{"formula": "Cr (110) deposited on KMgF3 (110)", "xc": "r²SCAN+rVV10 with HSE06 band edges", "Schottky barrier Φn [eV]": 3.20}
{"formula": "P63/mmc C(0001) on R-3m BaNiF6(11-20)", "xc": "r²SCAN+rVV10 with HSE06 band edges", "remark": "this method failed a lab check: a barrier's change between two metals on one substrate", "Schottky barrier Φn [eV]": 0.531, "Schottky barrier Φp [eV]": 3.45}
{"formula": "ScAuSn (110) (F-43m) contacted by Ru5Si3 (110) (Pbam)", "xc": "r²SCAN+rVV10 with HSE06 band edges", "remark": "this method failed a lab check: a barrier's change between two metals on one substrate", "Schottky barrier Φn [eV]": 0.26, "Schottky barrier Φp [eV]": -0.10}
{"formula": "c-BN (001)/RhSn interface", "xc": "r²SCAN with HSE06 band edges", "remark": "this method failed its lab check", "Schottky barrier Φn [eV]": 4.12, "Schottky barrier Φp [eV]": 1.67}
{"formula": "4H-SiC (000-1)/NiSb2 interface", "xc": "r²SCAN with HSE06 band edges", "remark": "this method failed its lab check", "Schottky barrier Φn [eV]": 1.28, "Schottky barrier Φp [eV]": 1.86}
{"formula": "Si (111)/NbGe2 interface", "xc": "r²SCAN with HSE06 band edges", "Schottky barrier Φn [eV]": 0.53, "Schottky barrier Φp [eV]": 0.59}
{"formula": "GaP (110)/Ti interface", "xc": "r²SCAN with HSE06 band edges", "remark": "this method failed a lab check: a barrier's change between two contacts on one III–V crystal; this method failed a lab check: a barrier's change between two nitrides or other such compounds on Si or Ge", "Schottky barrier Φn [eV]": 1.24, "Schottky barrier Φp [eV]": 0.99, "experimental value": "Ti on GaP: Schottky barrier for electrons 1.12 eV (300 K, n-type; average where reported values spread), Schottky barrier for holes 1.03 eV ((110) face, laterally homogeneous, image-force corrected, I/V)"}
{"formula": "Sr3BiN (110) (Pm-3m) contacted by YNi2 (110) (Fd-3m)", "xc": "r²SCAN+rVV10 with HSE06 band edges", "remark": "this method failed a lab check: a barrier's change between two metals on one substrate", "Schottky barrier Φn [eV]": -0.150}
{"formula": "GaAs (111)B (F-43m) contacted by Ru (0001) (P63/mmc)", "xc": "r²SCAN+rVV10 with HSE06 band edges", "remark": "this method failed a lab check: a barrier's change between two metals on one substrate", "Schottky barrier Φn [eV]": 0.700, "Schottky barrier Φp [eV]": 0.606, "experimental value": "Ru on GaAs: Schottky barrier for electrons 1.09 eV (n-type)"}
{"formula": "GdNbO4 (22-1) (C2/c) contacted by La (0001) (P63/mmc)", "xc": "r²SCAN+rVV10 with HSE06 band edges", "remark": "this method failed a lab check: a barrier's change between two metals on one substrate; 4f levels left out", "Schottky barrier Φn [eV]": 0.73, "Schottky barrier Φp [eV]": 4.46}
{"formula": "SrAl4O7 (110) (C2/c) contacted by SrSn (111) (Cmcm)", "xc": "r²SCAN+rVV10 with HSE06 band edges", "remark": "this method failed a lab check: a barrier's change between two metals on one substrate", "Schottky barrier Φn [eV]": 1.39, "Schottky barrier Φp [eV]": 4.20}
{"formula": "In4Se3 (010) (Pnnm) contacted by YP (100) (Fm-3m)", "xc": "r²SCAN+rVV10 with HSE06 band edges", "remark": "this method failed a lab check: a barrier's change between two metals on one substrate", "Schottky barrier Φn [eV]": 0.277, "Schottky barrier Φp [eV]": 0.346}
{"formula": "Cu3Au (111)/1L-WSe2 contact", "xc": "r²SCAN+rVV10 with HSE06 band edges", "remark": "this method failed a lab check: a barrier's change between two contacts, against spectra", "Schottky barrier Φn [eV]": 0.729, "Schottky barrier Φp [eV]": 1.02}
{"formula": "Ba2OTe (001) (P4/nmm) contacted by ErMg (100) (Pm-3m)", "xc": "r²SCAN+rVV10 with HSE06 band edges", "remark": "this method failed a lab check: a barrier's change between two metals on one substrate; 4f levels left out", "Schottky barrier Φn [eV]": -0.144, "Schottky barrier Φp [eV]": 2.56}
{"formula": "Ge (111)/LaPb3 interface", "xc": "r²SCAN with HSE06 band edges", "remark": "this method failed its lab check", "Schottky barrier Φn [eV]": 0.44, "Schottky barrier Φp [eV]": 0.21}
{"formula": "AlTaO4 (010) (Pbcn) contacted by NiAl (110) (Pm-3m)", "xc": "r²SCAN+rVV10 with HSE06 band edges", "remark": "this method failed a lab check: a barrier's change between two metals on one substrate", "Schottky barrier Φn [eV]": 0.94, "Schottky barrier Φp [eV]": 4.04}